Simulation summary

Crystal  Symmetry  Functional  Maximum magnitude of the atomic-sphere moment μ(Ni) [μB]  Maximum magnitude of the atomic-sphere moment μ(Re) [μB]
NiReF₆  R-3  DFT-HSE06  1.76  1.51